Computed values

At the DFT-r2SCAN level, AuSbF6 (space group P-1) shows a calculated band gap volume deformation potential of 1.84 eV and a calculated volume deformation potential of the minimum direct band gap of 1.50 eV.